First-principles data

Bi<sub>2</sub>Hf<sub>2</sub>S<sub>7</sub> (P-3m1, trigonal) was studied in r2SCAN+rVV10, where its volume of the unit cell (11 atoms) equals 265.9 Å³ and its volume per atom equals 24.17 Å³.